Simulation summary

Cu₂SiS₃ [Imm2, no. 44], electron carriers / r2SCAN+SOC (remark: The undoped crystal's own electrons and holes change the coefficient by 10 μV/K or more up to 10¹⁹ per cm³ at 600 K and up to 10²⁰ at 900 K, and the second set's often at heavier doping and lower temperature too. Those values hang on the gap, and on giving electrons and holes the same relaxation time. r2SCAN usually makes a gap too narrow. HSE06 gives these bands a gap of 1.14 eV) / absolute Seebeck coefficient S(T = 300 K) at doping level N = 1e+18 cm⁻³: -505 uV/K / absolute Seebeck coefficient S(T = 300 K) at doping level N = 1e+19 cm⁻³: -309 uV/K / absolute Seebeck coefficient S(T = 300 K) at doping level N = 1e+20 cm⁻³: -128 uV/K / absolute Seebeck coefficient S(T = 300 K) at doping level N = 1e+21 cm⁻³: -44 uV/K
BiInSe₂ [C2/m, no. 12], mobile holes (h⁺) / r2SCAN+SOC (remark: The undoped crystal's own electrons and holes change the coefficient by 10 μV/K or more up to 10²⁰ per cm³ at 300 K, up to 10²⁰ at 600 K and up to 10²⁰ at 900 K, and the second set's often at heavier doping and lower temperature too. Those values hang on the overlap, and on giving electrons and holes the same relaxation time. r2SCAN can close a real gap. HSE06 gives these bands no gap) / absolute Seebeck coefficient S(T = 300 K) at doping level N = 1e+18 cm⁻³: 21 uV/K / absolute Seebeck coefficient S(T = 300 K) at doping level N = 1e+19 cm⁻³: 22 uV/K / absolute Seebeck coefficient S(T = 300 K) at doping level N = 1e+20 cm⁻³: 26 uV/K / absolute Seebeck coefficient S(T = 300 K) at doping level N = 1e+21 cm⁻³: 6 uV/K